Computed values

Compound & Space group & Method & Result \\
\hline
cubic ScPb2TaO6 & Fm-3m & DFT-PBE & unit cell volume (Z = 4) 552.0 Å³ \\
V14WAl & Cmmm & DFT (r2SCAN) & unit cell volume (Z = 2) 437.8 Å³ \\
rock-salt InN & Fm-3m & DFT-PBEsol & unit cell volume 100.5 Å³; number of atoms in the cell 8 \\
MgAg2In & Fm-3m & DFT-PBEsol & unit cell volume 292.6 Å³; number of atoms in the cell 16; volume per atom 18.29 Å³ \\
Tl2Zn3N2Te & P6/mmm & DFT (LDA) & unit cell volume 191.9 Å³; number of formula units Z 1 \\
Pd & Im-3m & PW91 & unit cell volume (2 atoms) 30.93 Å³ \\
Zn2Ga2O5 & Cmc21 & DFT (r2SCAN) & unit cell volume (144 atoms) 1506 Å³; volume per atom 10.46 Å³ \\
Ra2Am(BO3)2 & C2/m & DFT (r2SCAN) & unit cell volume (22 atoms) 342.1 Å³ \\